r2SCAN run on Zr6TiSb2 in #189 finished: formation energy relative to the convex hull = 26 meV/atom, cohesive energy Ec = 5.37 eV/atom, N(EF) = 0.50 per eV per atom, band-structure Sommerfeld coefficient γ_band = 10.62 mJ/(mol K²), density = 6.91 g/cm^3, formation energy with SOC = -0.487 eV/atom
r²SCAN+rVV10, harmonic run on ScHf3Zr2CuTe2 in #62 finished: phonon cutoff frequency from r2SCAN = 241 cm-1, vibrational contribution to the entropy at 298 K using the r²SCAN functional = 342.0 J/(mol K), max. imag. phonon freq. (r2SCAN, listed as negative, 0 if none) = 0 cm-1, single-axis r.m.s. atomic displacement √⟨u²⟩ of Te at T = 0 K (r2SCAN meta-GGA) = 0.034 Å, r2SCAN Te-projected mean phonon frequency ⟨ω⟩ = 142 cm-1, r²SCAN average force constant of tellurium = 172 N/m